* SbBO4 (Cmcm): r2SCAN crystallographic density Dx 5.46 g/cc, E_compound − E_competing phases 68 meV per atom, E_coh 5.17 eV atom⁻¹
* Ba4MgHgP4 (Cm): r2SCAN+rVV10 crystallographic density Dx 4.93 g/cc, E_compound − E_competing phases 18 meV per atom, E_coh 3.67 eV atom⁻¹
* Ge10Mn5Sr5Zn4 (I-4, tetragonal): r2SCAN crystallographic density Dx 5.60 g/cc, E_compound − E_competing phases 41 meV per atom, E_coh 3.35 eV atom⁻¹, N(EF) 0.37 per eV per atom
* cesium arsenide (P63/mmc, hexagonal): r2SCAN+rVV10 crystallographic density Dx 4.20 g/cc, E_compound − E_competing phases 11 meV per atom, E_coh 1.80 eV atom⁻¹
* La2YbPb (P4/mmm): r2SCAN crystallographic density Dx 8.55 g/cc, E_compound − E_competing phases 73 meV per atom, E_coh 3.64 eV atom⁻¹, N(EF) 1.13 per eV per atom
* K2NiF4-type CoO4Sr2: r2SCAN crystallographic density Dx 5.58 g/cc, E_compound − E_competing phases 9 meV per atom, E_coh 5.11 eV atom⁻¹, N(EF) 0.16 per eV per atom
* Pt3Sb4Zr3 (I-43d, cubic): r2SCAN crystallographic density Dx 10.61 g/cc, E_compound − E_competing phases 64 meV per atom, E_coh 5.34 eV atom⁻¹
* lead orthosilicate (C2, monoclinic): r2SCAN+rVV10 crystallographic density Dx 6.94 g/cc, E_coh 5.17 eV atom⁻¹ [experiment: density 7.62 g/cm³ (M' form, single crystal)]
* LiSnTe2Tl (P4/nmm, tetragonal): r2SCAN+rVV10 crystallographic density Dx 6.35 g/cc, E_compound − E_competing phases 62 meV per atom, E_coh 3.00 eV atom⁻¹
* Al2Cu4Pd (R-3m, rhombohedral): r2SCAN crystallographic density Dx 7.75 g/cc, E_compound − E_competing phases 55 meV per atom, E_coh 4.16 eV atom⁻¹, N(EF) 0.29 per eV per atom
* DyCoIn5 (P4/mmm): r2SCAN crystallographic density Dx 8.62 g/cc, E_compound − E_competing phases 0 meV per atom, N(EF) 0.33 per eV per atom
* Mg3Mn2O6V (C2, monoclinic): r2SCAN+U crystallographic density Dx 4.56 g/cc, E_compound − E_competing phases 36 meV per atom
* IrSi2 (Fm-3m, cubic): r2SCAN crystallographic density Dx 9.02 g/cc, E_compound − E_competing phases 58 meV per atom, E_coh 6.02 eV atom⁻¹, N(EF) 0.31 per eV per atom
* orthorhombic neodymium cobaltite (Pnma, orthorhombic): PBE crystallographic density Dx 7.51 g/cc, E_compound − E_competing phases 7 meV per atom [experiment: density 7.738 g/cm³ (perovskite, from unit-cell volume)]
* B2 FeTi: r2SCAN crystallographic density Dx 6.79 g/cc, E_compound − E_competing phases -65 meV per atom, E_coh 4.90 eV atom⁻¹, N(EF) 0.19 per eV per atom [experiment: density 6.5 g/cm³ (CsCl type)]
* Ba3Dy4O9 (R3): r2SCAN crystallographic density Dx 7.36 g/cc